Calculated properties

At the r2SCAN level, TaAu5 (Cmmm) shows a lowest q = 0 optical phonon frequency ν$_{opt}$ (minus sign if imaginary) of 47.07 cm^-1. According to r2SCAN, tetragonal GaPt$_{3}$Sn$_{4}$Sr$_{2}$ (No. 115) has an average Bader volume per Sr atom of 19.5 Å3, an average Bader volume per Pt atom of 28.2 Å3, an average Bader volume per Ga atom of 20.4 Å3 and an average Bader volume per Sn atom of 22.7 Å3. At the r2SCAN level, monoclinic AmI$_{2}$·2H$_{2}$O (No. 15) shows an avg. Bader charge (Am) of 1.55 e, an avg. Bader charge (O) of -1.26 e, an avg. Bader charge (H) of 0.60 e and an avg. Bader charge (I) of -0.72 e. At the r2SCAN level, rhombohedral BaSr$_{2}$Zn$_{9}$ (No. 166) shows an EFG V$_{zz}$ (Ba) of 8.68 ×10²¹ V/m², a Ba-site field-gradient asymmetry parameter of 0.00, an unsigned quadrupole coupling constant (QCC) of Ba of 49.5 MHz and a highest-frequency Ba NQR line of 24.8 MHz.